{"compound": "TiTaAlC", "space_group": "P-6m2", "system": "neutral Ne interstitial, 32-atom cell", "method": "SG4", "D(E) averaged from about 0.4 eV below to about 0.4 eV above EF [states/eV per atom]": 0.330}
{"compound": "WMo2CrC4", "space_group": "Cm", "method": "hybrid DFT (HSE06)", "D(E) averaged from about 0.4 eV below to about 0.4 eV above EF [states/eV per atom]": 0.163}
{"compound": "Cs2IrFCl5", "space_group": "I4mm", "system": "neutral Cl vacancy (site 1 of 2), 36-atom cell", "method": "vdW-DF-cx", "D(E) averaged from about 0.4 eV below to about 0.4 eV above EF [states/eV per atom]": 0.698, "spin polarization ratio near the Fermi energy [%]": -25.68, "net μ_spin per cell [Bohr magnetons]": 2.974, "largest local magnetic moment (spin contribution) [Bohr magnetons]": 0.549}
{"compound": "W2Nb4C5Si", "space_group": "P3m1", "method": "optB88-vdW", "D(E) averaged from about 0.4 eV below to about 0.4 eV above EF [states/eV per atom]": 0.546}